When CrTiLi2S4 (P2/m) is calculated with r2SCAN meta-GGA, the total magnetic moment is 4.0 μB per formula unit. When HgMnF4 (I4/mcm) is calculated with r2SCAN meta-GGA, the total magnetic moment is 0.00 μB per formula unit. We ran r2SCAN meta-GGA on MnCa5S6 (C2/m) and found that its total magnetic moment is 0.00 μB per formula unit. We ran r²SCAN+rVV10 on TaMn2RbS4 (Cm) and found that its total spin moment per formula unit is 0.00 μB. When Co2Mn2N (Cmmm) is calculated with GGA-PBE (remark: another spin order may be lower), the net moment per formula unit is 7.02 μB. When vanadium ditelluride (VTe2) (R3m) is calculated with rev-vdW-DF2 (remark: other calculations of this phase find no net moment), the total magnetic moment per formula unit is 0.83 Bohr magnetons. When ZnCo11O16 (P-4m2) is calculated with PBE+U (remark: another spin order may be lower), the net magnetic moment is 3.00 μB per formula unit. We ran GGA-PBEsol on Rb2CaMn2Te4 (C2/m) and found that its magnetic moment is 0.00 μB/formula unit. When Bi2TeO6 (Cmce) is calculated with r²SCAN+rVV10, the total spin moment is 0.00 μB/formula unit. When VWNb2S8 (Pmm2) is calculated with r²SCAN+D3(BJ) (remark: doubtful; another spin order may be lower), the magnetic moment is 2.34 μB/formula unit. We ran HISS on CaFeIrGe2 (I-4m2) (remark: other calculations of this phase find no net moment) and found that its net magnetic moment is 2.17 μB/formula unit. We ran PBE+U on lithium nickelate (LiNiO2) (P2/c) and found that its total spin moment is 1.0 μB per formula unit. We ran r2SCAN meta-GGA on Ga9Rh3Sc2 (C2/c) and found that its magnetic moment is 0.00 μB/formula unit. When 6H-B phase of NiBa3Sb2O9 is calculated with HSEsol (remark: in its own antiferromagnetic order), the magnetic moment is 0.00 μB per formula unit. When OsMn2NiO6 (P1) is calculated with r²SCAN+U, the total magnetic moment is 4.0 μB per formula unit. We ran r2SCAN meta-GGA on MgNaAs (P4/nmm) and found that its net magnetic moment is 0.00 μB/formula unit. We ran r2SCAN meta-GGA on Nb2VTiS8 (P-3m1) (remark: another spin order may be lower) and found that its total magnetic moment is 1.12 μB per formula unit. When Zn5Y (P6/mmm) is calculated with r²SCAN+rVV10, the magnetic moment per formula unit is 0.00 μB. When Fr2MnI6 (Fm-3m) is calculated with HSE06 hybrid DFT, the total magnetic moment is 3.00 μB per formula unit. When Al3PtCoRu (P4mm) is calculated with GGA-PBE, the magnetic moment is 0.29 μB per formula unit. When W3SiN5 (P-3) is calculated with r²SCAN+rVV10, the magnetic moment is 0.00 μB per formula unit. When trimanganese silicide (Mn3Si) (Pm-3m) is calculated with HISS, the magnetic moment is 13.28 μB/formula unit. We ran r²SCAN+rVV10 on Sc2GeSe (R-3m) and found that its magnetic moment per formula unit is 0.00 μB. We ran r2SCAN meta-GGA on VCr2MnTe6 (P-31c) and found that its magnetic moment is 12.11 μB/formula unit. We ran r²SCAN+rVV10 on MnLaAsTe (Pmmn) and found that its total spin moment per formula unit is 0.00 μB. We ran r²SCAN+rVV10 on NbRbCl3 (P-6m2) and found that its total spin moment per formula unit is 0.00 μB. When Ti2KCl7 (P21/m) is calculated with r²SCAN+U+rVV10, the magnetic moment per formula unit is 0.00 μB. When CsKO2H2 (P21) is calculated with r²SCAN+rVV10, the total spin moment is 0.00 μB per formula unit. We ran revPBE on ilmenite FeTiO3 (R-3) and found that its net magnetic moment is 4.0 μB/formula unit. We ran AM05 on CuNi3Co4 (Pmmm) (remark: another spin order may be lower) and found that its total spin moment is 8.30 μB/formula unit. We ran r2SCAN meta-GGA on Al2Co4FeCr (R-3m) and found that its magnetic moment per formula unit is 8.06 μB. When HfTiAlB6 (P-6m2) is calculated with r²SCAN+rVV10, the net magnetic moment is 0.00 μB per formula unit.